First-principles data

| compound | symmetry | functional | formation energy [eV/atom] | measured |
|---|---|---|---|---|
| NaNO3 | R3m | DFT-r2SCAN | -1.0 | NaNO3 (R-3c): formation enthalpy = -467.9 kJ/mol (298 K) |
| Nb2Rh6B | R-3m | DFT-r2SCAN | -0.5 | - |
| Zr3N | P63/mmc | DFT-r2SCAN | -1.0 | - |
| CoVO3 | Pnma | r²SCAN+U | -2.0 | - |
| TaSiC2 | P3m1 | PET-OMAD-S (machine-learned potential) | 0.1 | - |
| KBaTaO4 | I4mm | DFT-r2SCAN | -3.0 | - |
| zinc-blende GaN | F-43m | DFT-r2SCAN | -0.6 | GaN (P63mc): formation enthalpy = -37.7 kcal/mol, or -0.817 eV/atom (standard heat of formation extracted from N2 equilibrium pressure curve, equilibrium N2 pressure) |
| Rb3NbTe4 | I-43m | r²SCAN+rVV10 | -0.9 | - |
| AgIrF6 | R-3 | DFT-r2SCAN | -1.6 | - |
| Cu2Co7O9 | C2/m | r²SCAN+U | -1.1 | - |
| Ca2TaMoO6 | P21/c | DFT-r2SCAN | -3.0 | - |
| Rb2TeI6 | Fm-3m | r²SCAN+rVV10 | -0.9 | - |